DFT results

When Na3Cd2FeO6 (C2/m) is calculated with r2SCAN+U, the calculated band gap is 0.85 eV.

When CaZn2P2 (P-3m1) (-1.5% biaxial strain in the (0001) plane) is calculated with TASK, the calculated band gap is 1.58 eV.

We ran HSE06 on LuAuTe2 (R-3m) and found that its calculated band gap is 1.66 eV.

When a statistically disordered mixed crystal of AlSb₁₋ₓNₓ (x = 0.036) (F4̄3m) is calculated with HSE06, the calculated band gap is 1.20 eV.

We ran HSE06 on KCmCl₄ (P1̄) and found that its calculated band gap is 5.94 eV.

We ran rVV10 on BiHAt₂ (P6₃/mmc) and found that its calculated band gap is 0.78 eV.

We ran PBEsol on ordered CdSi₀.₅Ge₀.₅N₂ (I4̄) (3 + 3 superlattice) and found that its calculated band gap is 1.32 eV.

We ran PBEsol on Mg₄Ag₃ (I4/mmm) and found that its calculated band gap is 0.00 eV.

We ran HSE06 on BaMgPd2In2 (P-3m1) and found that its calculated band gap is 0.00 eV.

When YCo₆Si₄ (P6̄m2) is calculated with r2SCAN, the calculated band gap is 0.00 eV.

We ran TM on LaScN₂ (P3m1) (on the lattice of YScN2) and found that its calculated band gap is 0.00 eV.

When Th₂RuIr₃Si₄ (P4̄m2) is calculated with r2SCAN, the calculated band gap is 0.00 eV.